Calculated properties

Y-Ni-Zn compound Y5Ni2Zn (No. 140); DFT-r2SCAN; electrons outside the atoms per formula unit: 0.07
Ca-Nb-Tc compound CaNb2Tc3 (No. 123); DFT-r2SCAN (remark: the magnetic order is undecided); largest atomic moment: 0.36 μB; magnetisation: 0.10 T; size of the spin polarisation at Fermi level: 10 %; lead of parallel spins over the best other order: 1 meV per magnetic atom
Mg2ZnSeS2 (No. 36), aluminum on the magnesium site (AlMg), growth conditions giving the lowest defect formation energy; r2SCAN with HSE06 band edges (remark: further charges may be stable); formation energy with Fermi level at valence band top (charge +1): -2.29 eV; formation energy with Fermi level at valence band top (charge -1): 5.35 eV
β-Mn-type Mo3Al2C, neutral aluminum vacancy defect (VAl), Al-rich regime; DFT-r2SCAN; change of net moment: 0.0 μB
BaCa(SO4)2 (No. 164); DFT-r2SCAN; elastic constant (C11): 100 GPa; elastic constant (C12): 48.6 GPa; elastic constant (C13): 37.6 GPa; elastic constant (C33): 80.0 GPa; elastic constant (C44): 33.8 GPa; elastic constant (C14): 13.4 GPa
KTlPbSe2 (C2/m); r2SCAN+rVV10; band centre from the valence band top (filled shells, Pb 6s): -7.69 eV; electrons per atom (filled shells, Pb 6p): 1.7; electrons per atom (filled shells, Se 4p): 4.7; band centre from the valence band top (filled shells, Se 4p): -2.16 eV
Au-Pd-In compound Au2PdIn (No. 119); DFT-r2SCAN; volume: 17.5 Å³ per atom
Na2SnSiO4(CO3) (No. 11); DFT-r2SCAN; field gradient Vzz (Si): -1.15 ×10²¹ V/m²; field gradient's asymmetry (Si): 0.35; field gradient Vzz (C): 2.94 ×10²¹ V/m²; field gradient's asymmetry (C): 0.46
Ca-Mg-Ag-Zn compound Ca2MgAg3Zn4 (No. 115); DFT-r2SCAN; states at the Fermi level: 0.50 per eV per atom
Sc4Mg3In (R-3m); DFT-r2SCAN; shear modulus: 35.7 GPa; Young's modulus: 88.7 GPa; Poisson ratio: 0.24; density: 3.34 g/cm³; hydrostatic bulk modulus: 57.7 GPa; universal anisotropy index: 3.4
Sn2SiGe2 (No. 160); DFT-r2SCAN; volume: 27.0 Å³ per atom
Zr3Ni4Sb2As2 (No. 121), electrons; r2SCAN+SOC (remark: The undoped crystal's own electrons and holes change the coefficient by 10 μV/K or more up to 10¹⁸ per cm³ at 600 K and up to 10¹⁹ at 900 K, and the second set's often at heavier doping and lower temperature too. Those values hang on the gap, and on giving electrons and holes the same relaxation time. r2SCAN usually makes a gap too narrow. HSE06 gives these bands a gap of 0.75 eV); Seebeck coefficient at 600 K (doping 1e+18 per cm³): -516 μV/K; Seebeck coefficient at 600 K (doping 1e+19 per cm³): -417 μV/K; Seebeck coefficient at 600 K (doping 1e+20 per cm³): -248 μV/K; Seebeck coefficient at 600 K (doping 1e+21 per cm³): -113 μV/K
InAsSe3 (No. 12), electrons; r2SCAN+SOC (remark: The undoped crystal's own electrons and holes change the coefficient by 10 μV/K or more up to 10¹⁹ per cm³ at 600 K and up to 10¹⁹ at 900 K, and the second set's often at heavier doping and lower temperature too. Those values hang on the gap, and on giving electrons and holes the same relaxation time. r2SCAN usually makes a gap too narrow. HSE06 gives these bands a gap of 0.87 eV); highest power factor over relaxation time (300 K): 6.8 ×10¹⁰ W/(m K² s)
amorphous Si-Al-O-N (cation ratio Si:Al = 69:31, N/(N+O) = 0.17); DFT-r2SCAN (remark: a learned potential made the glass); static dielectric constant: 5.560
Ti4CN3 (P2/c), neutral N vacancy, site 2f at 0.5 0.87 0.25, N-rich; DFT-r2SCAN; unrelaxed formation energy: 3.36 eV; change of net moment: 0.0 μB
BGO (No. 139), uniaxial [110] strain of +4.5%, laterally clamped; HSE06+D3(BJ); calculated band gap: 2.30 eV [observed: unstrained Bi4Ge3O12 (eulytite, I-43d): band gap 4.1 eV (298 K, approximate value)]
zinc-blende boron monoarsenide (No. 216), migration of the hafnium interstitial, net charge 0; DFT-HSE06; migration barrier (in all three dimensions): 2.30 eV
Nb2AlC MAX phase (No. 194), bromine on the carbon site (BrC), site fraction 1/8; AM05; density of states within about 0.4 eV of the Fermi level: 0.402 states/eV per atom
Pm-3m PrHg(100) on P42/mnm GeO2(100); r2SCAN+rVV10 (remark: this method failed a lab check: work of separation); work of separation: 3.37 J/m²
palladium platinum antimonide (Pd2PtSb) (No. 123); DFT-r2SCAN; mean interband ε2 from 800 to 2500 nm: 15
Co21Ge2B6 (No. 225), at a temperature of 300 K; DFT-r2SCAN; cubic forces at classical thermal displacements percent of harmonic: 17; four phonon percent of heat carrying phonons scattering: 6; tunnelling percent of conductivity: 7
antiperovskite Mg3AsN (Pm-3m), electrons; HSE06+SOC; highest power factor over relaxation time (300 K): 14 ×10¹⁰ W/(m K² s); highest power factor over relaxation time (600 K): 42 ×10¹⁰ W/(m K² s); highest power factor over relaxation time (900 K): 78 ×10¹⁰ W/(m K² s)
MgCd5As2Cl6 (No. 164); r2SCAN+rVV10; volume: 25.8 Å³ per atom
Ir2AuIn4 (R-3m); DFT-r2SCAN; unscreened plasma energy of free electrons: 4.82 eV; least unscreened plasma energy over polarisations: 4.31 eV; lowest plasmon: 12.57 eV; plasmonic quality −ε1/ε2 at 633 nm: 0.25; sunlight absorbed by an opaque piece: 38 %; daylight through a 10 nm film: 25 %
C2H18F6N8O2Si (No. 2); r2SCAN+rVV10; mean Bader basin volume (Si): 2.3 Å³; mean Bader basin volume (C): 4.0 Å³; mean Bader basin volume (O): 19.4 Å³; mean Bader basin volume (N): 14.8 Å³; mean Bader basin volume (H): 2.6 Å³; mean Bader basin volume (F): 14.3 Å³
strontium calcium tin telluride (SrCa2SnTe4) (No. 10); r2SCAN+rVV10; energy above hull: 35 meV/atom; cohesive energy: 3.99 eV/atom; density: 4.95 g/cm³; formation energy with spin-orbit coupling: -1.498 eV/atom
Ti-Mn-Co compound Ti2Mn3Co (No. 194); DFT-r2SCAN; density: 6.21 g/cm³; cohesive energy: 4.14 eV/atom; states at Fermi level: 0.74 per eV per atom
niobium silicide (Nb2Si) (No. 140), (101) surface plane, film 7.8 angstroms in thickness; DFT-PBEsol; density of states within about 0.2 eV of the Fermi level: 0.895 states/eV per atom
chromium tantalum sulfide (CrTa4S8) (No. 194); DFT-r2SCAN; volume: 17.9 Å³ per atom
hexagonal WSe2(0001)/monoclinic SnNb2O6(100) interface; r2SCAN+rVV10; work of separation: 0.22 J/m²; shortest distance across: 3.53 Å; interface dipole: -0.01 eV
Sr2LaZn (P4mm); DFT-r2SCAN; nearest neighbours (La–Zn): 3.18 Å; nearest neighbours (Sr–Zn): 3.44 Å; nearest neighbours (Sr–Sr): 3.92 Å
A15 V3Sn, (001)-plane biaxial strain: -0.5%; DFT-r2SCAN (remark: without LO-TO splitting); top optical phonon: 267 cm⁻¹